Simulation summary

Task: estimate the RPBE result for ThRu₄Ge₂ [P4₂/mnm, #136].
Answer: energy of nitrogen adsorption with the revised Perdew–Burke–Ernzerhof (RPBE) functional -1.16 eV